Simulation summary

monoclinic Sr3RhPd (P21/c)
functional: r2SCAN meta-GGA
convex hull distance ΔE_hull: 45 meV/atom
cohesive energy (E_coh): 3.32 eV atom⁻¹
electronic density of states at the Fermi level N(EF): 0.46 per eV per atom
band-structure Sommerfeld coefficient γ_band: 5.45 mJ/(mol K²)
density: 5.01 g/cm³